DFT results

orthorhombic V₅Ga (Cmmm) | MS-B86bl | cell volume 162.2 Å³ | number of atoms in the cell 12
trigonal MgZn₂S₂Se (P3m1) | PET-OMAD-S (machine-learned potential) | cell volume (6 atoms) 127.7 Å³ | volume per atom 21.29 Å³
hexagonal Be₂GaN (P6₃/mmc) | r2SCAN | volume of the unit cell (8 atoms) 79.84 Å³
PdPtAuZn (I4/mmm) | PBEsol | cell volume V (Z = 4) 237.3 Å³
orthorhombic ZnPd₂Al₄ (Cmmm) | r²SCAN+SOC | unit cell volume 217.3 Å³ | number of formula units Z 2
hexagonal Mg₃CuNi₂In₃ (P-62m) | optPBE-vdW | unit-cell volume (9 atoms) 159.8 Å³
rhombohedral SrCa₂Pd₃Pt₆ (R-3m) | r2SCAN | unit cell volume (hexagonal axes) 667.8 Å³ | number of formula units Z 3
monoclinic In₃Ga₄AlP₈ (Pm) | LDA | volume of the conventional unit cell 345.8 Å³ | number of formula units Z 1
tetragonal Pb₃Si₇ (I-4m2) | r2SCAN | volume of the unit cell (20 atoms) 512.1 Å³ | volume per atom 25.61 Å³
tetragonal ThNi₂Sb₂ (P4/nmm) | r2SCAN | volume of the unit cell (Z = 2) 197.5 Å³
monoclinic Mo₂V₂S₇Se (Pm) | PBE+D3(BJ) | cell volume V 205.8 Å³ | number of formula units Z 1 | volume per atom 17.15 Å³
monoclinic Sc₅Pd (C2/m) | r2SCAN | unit cell volume 269.8 Å³ | number of atoms in the cell 12 | volume per atom 22.48 Å³
tetragonal Bi₂MgNb₂O₉ (I4/mmm) | r²SCAN+rVV10 | unit cell volume (Z = 2) 362.0 Å³
TiRu3Al6 (Amm2) | r2SCAN | unit-cell volume 281.7 Å³ | number of formula units Z 2 | volume per atom 14.08 Å³
cubic trinickel aluminide (Ni₃Al) (Fm-3m) | LDA | volume of the conventional unit cell 169.9 Å³ | number of formula units Z 4 | volume per atom 10.62 Å³
SiSn (P63mc) | PBE | unit-cell volume 112.7 Å³ | number of formula units Z 2 | volume per atom 28.17 Å³
rhombohedral Ta₂Si₃C₅ (R3m) | MACE-MPA-0 (machine-learned potential) | unit cell volume (hexagonal axes) 363.1 Å³ | number of atoms in the cell 30
hexagonal SmMgPd (P-62m) | r2SCAN | unit cell volume 201.1 Å³ | number of atoms in the cell 9
CaAuAs (P63/mmc) | r2SCAN | cell volume (6 atoms) 134.2 Å³
tetragonal Ru₂CoAl₂ (I4/mmm) | PET-OMat-S (machine-learned potential) | unit cell volume (Z = 2) 134.7 Å³
monoclinic Ga₂ZrO₃ (P2₁/c) | r2SCAN | cell volume V 971.3 Å³ | number of atoms in the cell 72
trigonal Be₃Hg₃S₄Se₂ (P3m1) | HSE06 | volume of the conventional unit cell (12 atoms) 247.4 Å³
tetragonal Ca₂Pt₃CuSi₄ (P-4m2) | r2SCAN | unit cell volume 171.3 Å³ | number of formula units Z 1
tetragonal CdPbAs₂ (P-4m2) | r2SCAN | cell volume V 120.1 Å³ | number of atoms in the cell 4